Simulation summary

LaCoAl4 in Pmma by r2SCAN meta-GGA → max. phonon frequency 454 1/cm, first moment of the normalized phonon density of states 229 1/cm, Debye temp. (from avg. phonon frequency) 439 K, largest frequency gap in the phonon band structure 75 1/cm, vibrational zero-point energy 42.5 meV atom⁻¹, specific isochoric heat capacity cv at T = 298 K 0.437 kJ/(kg K)
CoNi3 in P63/mmc by r2SCAN meta-GGA → plasma frequency 6.45 eV, Fermi velocity vF (rms) 3.62 ×10⁵ m/s, ρ0λ product 6.79 ×10⁻¹⁶ Ω m², lowest plasma frequency ωp 5.96 eV, maximum Drude plasma frequency 6.69 eV, electrical resistivity times electron mean free path (ρ·λ) for transport along the best axis 6.51 ×10⁻¹⁶ Ω m²
Ag2Cu2AlInGa2Se4Te4 in C2, under biaxial strain of +2% in the (100) plane by HSE06 hybrid DFT → calculated min. direct gap 1.139 eV
Sr3Co2NbO9 in C2 by r²SCAN+U → logarithmic derivative of the magnetic moment with respect to volume 0.39, K 141 GPa
β-magnesium molybdate, iron atom occupying a magnesium lattice site, Wyck. 4i, x/a = 0.2, y/b = 0, z/c = 0.36 by r²SCAN with HSE06 band edges → ZPL for capture of a valence-band hole (initial charge state 0) 2.93 eV, relaxation energy for hole capture in charge state 0 0.62 eV, ⟨ħω⟩ (h⁺ capture, initial q = 0) 93 meV, lower-bound estimate of the Huang–Rhys parameter S for hole trapping in charge state 0 6.7, emission maximum assuming radiative hole capture by a center of charge 0 2.31 eV
Ti2MnGa2 in P4/mbm by r2SCAN meta-GGA → mean Bader charge on titanium atoms 1.21 e, mean Bader charge on manganese atoms 0.04 e, mean Bader charge on gallium atoms -1.23 e
Ac3NbO6Cl3 in P21/m by r2SCAN meta-GGA → average volume per atom 17.9 Å³ per atom
half-Heusler ZrPdSn by the RPA on a second structure type (on r²SCAN's orbitals) → relative energy ΔE of the PbFCl structure type (RPA) 138 meV atom⁻¹, unsigned energy difference vs. the PbFCl-type structure (RPA) 138 meV atom⁻¹